DFT results

Na2SnTeO6 (P2_1/c) was studied in r²SCAN, where its elastic constant C11 equals 246 GPa, its elastic constant C12 equals 103 GPa, its elastic constant C13 equals 56.3 GPa, its elastic constant C22 equals 277 GPa, its elastic constant C23 equals 71.6 GPa and its elastic constant C33 equals 300 GPa.

Within r²SCAN, K2Tc3S6 (C2/c) is found to have an elastic constant C46 of 3.0 GPa.

Within r²SCAN, Nd2Cu(SO4)2(TeO3)2 (P-1) is found to have an elastic constant C45 of 7.3 GPa, an elastic constant C46 of -4.5 GPa and an elastic constant C56 of 3.9 GPa.

Within r²SCAN, Ru2InSi (P4/mmm) is found to have an elastic constant C11 of 389 GPa, an elastic constant C12 of 123 GPa, an elastic constant C13 of 164 GPa, an elastic constant C33 of 265 GPa, an elastic constant C44 of 94.3 GPa and an elastic constant C66 of 82.0 GPa.

Within r²SCAN, Hf2Cr2C3 (C2/m) is found to have an elastic constant C46 of -21.5 GPa.

La4PtO7 (C2/m) was studied in r²SCAN, where its elastic constant C11 equals 248 GPa, its elastic constant C12 equals 115 GPa, its elastic constant C13 equals 90.2 GPa, its elastic constant C22 equals 291 GPa, its elastic constant C23 equals 64.1 GPa and its elastic constant C33 equals 147 GPa.

KPrSiS4 (P2_1) was studied in r²SCAN+rVV10 and r²SCAN, where its elastic constant C46 equals -0.9 GPa.

Within r²SCAN+U, Sr2FeAuO6 (C2/m) is found to have an elastic constant C11 of 274 GPa, an elastic constant C12 of 93.1 GPa, an elastic constant C13 of 115 GPa, an elastic constant C22 of 261 GPa, an elastic constant C23 of 114 GPa and an elastic constant C33 of 265 GPa.

potarite (PdHg) was studied in r²SCAN, where its elastic constant C11 equals 178 GPa, its elastic constant C12 equals 94.6 GPa, its elastic constant C13 equals 117 GPa, its elastic constant C33 equals 160 GPa, its elastic constant C44 equals 50.7 GPa and its elastic constant C66 equals 29.8 GPa.

Within r²SCAN, Ca3Rh4Ge4 (I-43m) is found to have an elastic constant C11 of 173 GPa, an elastic constant C12 of 81.8 GPa and an elastic constant C44 of 38.4 GPa.

Within r²SCAN, Cs2NbF6 (P-3m1) is found to have an elastic constant C11 of 43.5 GPa, an elastic constant C12 of 21.1 GPa, an elastic constant C13 of 18.4 GPa, an elastic constant C33 of 33.7 GPa, an elastic constant C44 of 14.7 GPa and an elastic constant C14 of -2.5 GPa.

Gd5V2O12 (C2) was studied in r²SCAN+U and HSE06, where its elastic constant C11 equals 293 GPa, its elastic constant C12 equals 105 GPa, its elastic constant C13 equals 119 GPa, its elastic constant C22 equals 246 GPa, its elastic constant C23 equals 85.9 GPa and its elastic constant C33 equals 245 GPa.

CeIrAlH2 (P6_3/mmc) was studied in r²SCAN, where its elastic constant C11 equals 169 GPa, its elastic constant C12 equals 119 GPa, its elastic constant C13 equals 60.5 GPa, its elastic constant C33 equals 106 GPa and its elastic constant C44 equals 62.6 GPa.

Within r²SCAN, BaBiO2I (Cmcm) is found to have an elastic constant C11 of 87.1 GPa, an elastic constant C12 of 21.3 GPa, an elastic constant C13 of 23.5 GPa, an elastic constant C22 of 37.3 GPa, an elastic constant C23 of 23.6 GPa and an elastic constant C33 of 109 GPa.

C20H16Cu2N4O21V8 (P-1) was studied in r²SCAN+rVV10, where its elastic constant C45 equals 0.1 GPa, its elastic constant C46 equals 2.9 GPa and its elastic constant C56 equals -0.1 GPa.

Within r²SCAN, CaMnCoP2 (I-4m2) is found to have an elastic constant C11 of 163 GPa, an elastic constant C12 of 39.9 GPa, an elastic constant C13 of 36.0 GPa, an elastic constant C33 of 63.0 GPa, an elastic constant C44 of 27.2 GPa and an elastic constant C66 of 70.8 GPa.